Calculated properties

compound & space group & system & measured & method & remark & result \\
\hline
cubic W$_{3}$Co & Pm$\bar{3}$n & - & - & PBEsol+DMFT & - & electronic specific-heat coefficient γ 14.564 mJ/(mol K²) \\
tetragonal LaNi$_{2}$Al$_{9}$ & I4$_{1}$/amd & - & - & r2SCAN & - & E above hull 29 meV/atom; cohesive energy 4.21 eV per atom; density of states at the Fermi energy 0.41 per eV per atom; bare Sommerfeld coefficient 11.8 mJ/(mol K²); mass per unit volume 4.28 g/cm^3 \\
cubic RhPTe & P2$_{1}$3 & - & - & r2SCAN & - & softest optical mode frequency at q = 0 (negative if unstable) 115.2 cm⁻¹; average linear CTE at 300 K 6.938 ppm/°C; thermodynamic Grüneisen parameter γ$_{th}$ at 300 K 1.471; C$_{p}$(300 K) 67.89 J/(mol K); entropy at 298.15 K 79.83 J/(mol K) \\
orthorhombic PdInBi & Cmcm & - & - & r2SCAN+rVV10 & - & E above hull 67 meV/atom; cohesive energy 3.54 eV per atom; density of states at the Fermi energy 0.38 per eV per atom; bare Sommerfeld coefficient 2.70 mJ/(mol K²); mass per unit volume 10.26 g/cm^3; ΔE$_{f}$ with SOC -0.313 eV per atom \\
trigonal RbAcAu$_{2}$Sb$_{2}$ & P$\bar{3}$m1 & - & - & r2SCAN+rVV10 & - & E above hull 0.0 meV/atom; cohesive energy 3.83 eV per atom; density of states at the Fermi energy 0.15 per eV per atom; bare Sommerfeld coefficient 2.10 mJ/(mol K²); mass per unit volume 8.49 g/cm^3; ΔE$_{f}$ with SOC -0.851 eV per atom \\
tetragonal Ni$_{15}$Zn$_{4}$Ge & P4/mmm & - & - & r2SCAN & - & E above hull 19 meV/atom; cohesive energy 4.11 eV per atom; density of states at the Fermi energy 0.63 per eV per atom; bare Sommerfeld coefficient 29.6 mJ/(mol K²); mass per unit volume 9.14 g/cm^3 \\
tetragonal Sr$_{4}$CdTl$_{3}$ & I4/mmm & - & - & r2SCAN & - & E above hull 0.0 meV/atom; cohesive energy 2.29 eV per atom; density of states at the Fermi energy 0.57 per eV per atom; bare Sommerfeld coefficient 10.80 mJ/(mol K²); mass per unit volume 6.68 g/cm^3; ΔE$_{f}$ with SOC -0.521 eV per atom \\
orthorhombic CuSnIrS$_{4}$ & Imma & - & - & r2SCAN & - & isochoric molar heat capacity at 50 K 35.0 J/(mol K); isochoric molar heat capacity at 100 K 82.6 J/(mol K); isochoric molar heat capacity at 200 K 136.5 J/(mol K); isochoric molar heat capacity at 298 K 155.4 J/(mol K); isochoric molar heat capacity at 600 K 169.4 J/(mol K); isochoric molar heat capacity at 1000 K 172.9 J/(mol K) \\
tetragonal MgMoIr$_{2}$ & P4/mmm & - & - & PET-OMAD-S (machine-learned potential) & - & softest optical mode frequency at q = 0 (negative if unstable) 109.9 cm⁻¹; average linear CTE at 300 K 7.147 ppm/°C; thermodynamic Grüneisen parameter γ$_{th}$ at 300 K 1.661; C$_{p}$(300 K) 93.64 J/(mol K); entropy at 298.15 K 125.36 J/(mol K) \\
tetragonal Cr$_{5}$Ge$_{3}$ & I4/mcm & - & - & PBEsol+DMFT & - & electronic specific-heat coefficient γ 24.896 mJ/(mol K²) \\
monoclinic CaSc$_{4}$Se$_{5}$ & C2/m & - & - & r2SCAN & - & E above hull 46 meV/atom; cohesive energy 4.97 eV per atom; density of states at the Fermi energy 0.48 per eV per atom; bare Sommerfeld coefficient 11.3 mJ/(mol K²); mass per unit volume 4.78 g/cm^3 \\
cubic Ca$_{2}$PtPd & Fm$\bar{3}$m & - & - & r2SCAN & - & softest optical mode frequency at q = 0 (negative if unstable) 69.40 cm⁻¹; average linear CTE at 300 K 16.57 ppm/°C; thermodynamic Grüneisen parameter γ$_{th}$ at 300 K 1.858; C$_{p}$(300 K) 99.44 J/(mol K); entropy at 298.15 K 169.64 J/(mol K) \\
rhombohedral NaEuS$_{2}$ & R$\bar{3}$m & - & - & r2SCAN & - & E above hull 38 meV/atom; cohesive energy 4.09 eV per atom; density of states at the Fermi energy 0.63 per eV per atom; bare Sommerfeld coefficient 5.92 mJ/(mol K²); mass per unit volume 4.17 g/cm^3 \\
rhombohedral Mn$_{2}$Se$_{2}$S & R$\bar{3}$m & - & - & r2SCAN+rVV10 & - & E above hull 55 meV/atom; cohesive energy 3.88 eV per atom; density of states at the Fermi energy 0.24 per eV per atom; bare Sommerfeld coefficient 2.85 mJ/(mol K²); mass per unit volume 5.05 g/cm^3 \\
amorphous Co52B28Cr20 & - & - & - & r2SCAN & a learned potential made the glass & vibrational contribution to the entropy at 300 K 2.72 k_B per atom; E$_{ZPE}$ 54.9 meV/atom \\
Sc4Ni2In3Si & Amm2 & - & - & PET-OMat, harmonic, at constant volume, on a structure that the potential relaxed and DFT didn't & - & harmonic vibrational heat capacity at T = 298 K using a machine-learning force field (MLFF) 235 J/(mol K) \\
cubic CaY$_{3}$Fe & Pm$\bar{3}$m & - & - & r2SCAN & - & E above hull 169 meV/atom; cohesive energy 3.66 eV per atom; density of states at the Fermi energy 0.79 per eV per atom; bare Sommerfeld coefficient 9.30 mJ/(mol K²); mass per unit volume 3.82 g/cm^3 \\
MoRhPd & I4mm & - & - & r2SCAN & - & E above hull 63 meV/atom; cohesive energy 5.16 eV per atom; density of states at the Fermi energy 0.90 per eV per atom; bare Sommerfeld coefficient 6.36 mJ/(mol K²); mass per unit volume 11.54 g/cm^3 \\
orthorhombic Eu$_{3}$InP$_{3}$ & Pnma & - & density 6.018 g/cm³ (orthorhombic, single crystal, X-ray density from lattice parameters) & r2SCAN+rVV10 & - & E above hull 20 meV/atom; cohesive energy 4.13 eV per atom; density of states at the Fermi energy 0.23 per eV per atom; bare Sommerfeld coefficient 3.78 mJ/(mol K²); mass per unit volume 6.23 g/cm^3 \\
Sr4ZrN4 & P-1 & - & - & r2SCAN & - & S$_{vib}$(50 K) 23.4 J/(mol K); S$_{vib}$(100 K) 76.5 J/(mol K); S$_{vib}$(200 K) 173.7 J/(mol K); S$_{vib}$(298 K) 246.6 J/(mol K); S$_{vib}$(600 K) 390.6 J/(mol K); S$_{vib}$(1000 K) 503.1 J/(mol K) \\
triclinic V$_{2}$MoSiO$_{6}$ & P1 & - & - & r2SCAN+U & - & isochoric molar heat capacity at 50 K 11 J/(mol K); isochoric molar heat capacity at 100 K 49 J/(mol K); isochoric molar heat capacity at 200 K 127 J/(mol K); isochoric molar heat capacity at 298 K 175 J/(mol K); isochoric molar heat capacity at 600 K 226 J/(mol K); isochoric molar heat capacity at 1000 K 241 J/(mol K) \\
Sr13Si14O & C2/m & - & - & r2SCAN & - & E above hull 6 meV/atom; cohesive energy 3.97 eV per atom; density of states at the Fermi energy 0.35 per eV per atom; bare Sommerfeld coefficient 23.0 mJ/(mol K²); mass per unit volume 3.50 g/cm^3 \\
tetragonal Ba$_{4}$Ag & P4/nbm & - & - & r2SCAN & - & E above hull 58 meV/atom; cohesive energy 2.25 eV per atom; density of states at the Fermi energy 1.20 per eV per atom; bare Sommerfeld coefficient 14.10 mJ/(mol K²); mass per unit volume 4.04 g/cm^3 \\
cubic Nb$_{3}$Al$_{2}$C & P4$_{1}$32 & - & - & r2SCAN & - & heat capacity at constant pressure (T = 300 K) 128.4 J/(mol K); specific heat capacity at 300 K 0.372 J/g·K; electronic heat capacity 1.2 J/(mol K) \\
orthorhombic Sc$_{2}$In$_{3}$ & Fdd2 & - & - & r2SCAN & - & E above hull 50 meV/atom; cohesive energy 3.50 eV per atom; density of states at the Fermi energy 0.68 per eV per atom; bare Sommerfeld coefficient 8.00 mJ/(mol K²); mass per unit volume 6.29 g/cm^3 \\
tetragonal MgTiIrPt & I$\bar{4}$m2 & - & - & r2SCAN & - & E above hull 50 meV/atom; cohesive energy 5.68 eV per atom; density of states at the Fermi energy 0.27 per eV per atom; bare Sommerfeld coefficient 2.52 mJ/(mol K²); mass per unit volume 12.71 g/cm^3; ΔE$_{f}$ with SOC -0.866 eV per atom \\
orthorhombic Ca$_{5}$Al$_{2}$Si$_{2}$N$_{8}$ & Pbcn & - & - & r2SCAN & - & isochoric molar heat capacity at 50 K 27 J/(mol K); isochoric molar heat capacity at 100 K 109 J/(mol K); isochoric molar heat capacity at 200 K 231 J/(mol K); isochoric molar heat capacity at 298 K 301 J/(mol K); isochoric molar heat capacity at 600 K 382 J/(mol K); isochoric molar heat capacity at 1000 K 408 J/(mol K) \\
tetragonal CeCoAl$_{4}$Si$_{2}$ & P4/mmm & - & - & PBEsol, harmonic & - & ratio of upper to lower edge frequency of the lowest phonon band gap (PBEsol, 1 if no gap) 1.22; ZPE (PBEsol) 46.6 meV/atom; vibrational entropy at 298 K (PBEsol) 196.8 J/(mol K); PBEsol harmonic phonon heat capacity per unit volume at 298 K 2.181 MJ/(m³·K) \\
tetragonal BaNd$_{2}$PdO$_{5}$ & P4/mbm & - & - & r2SCAN & - & isochoric molar heat capacity at 50 K 45.9 J/(mol K); isochoric molar heat capacity at 100 K 103.5 J/(mol K); isochoric molar heat capacity at 200 K 162.9 J/(mol K); isochoric molar heat capacity at 298 K 189.0 J/(mol K); isochoric molar heat capacity at 600 K 214.2 J/(mol K); isochoric molar heat capacity at 1000 K 220.5 J/(mol K) \\
monoclinic Sr$_{2}$Pt$_{2}$Bi$_{3}$ & C2/m & - & - & r2SCAN+rVV10 & - & E above hull 127 meV/atom; cohesive energy 4.03 eV per atom; density of states at the Fermi energy 0.56 per eV per atom; bare Sommerfeld coefficient 9.24 mJ/(mol K²); mass per unit volume 10.46 g/cm^3; ΔE$_{f}$ with SOC -0.576 eV per atom \\
B20 CoSi & - & double counting: fixed, bands: r2scan, kelvin: 600 & CoSi (P213): Sommerfeld coefficient 1.3 mJ/(mol K²) & r2SCAN+DMFT at 600 K with a fixed double counting & - & spectral weight on magnetic ions normalised to the total at the poorer edge of the DMFT energy gap, assigned 0 if there is no gap or a broad band sets it 0.00 %; electronic heat capacity coefficient by DMFT 1.0 mJ/(mol K²) \\
tetragonal TiNi$_{2}$Pt & P4/mmm & (001) in-plane biaxial strain of +1.5% & - & PBEsol+DMFT & - & electronic specific-heat coefficient γ 2.924 mJ/(mol K²) \\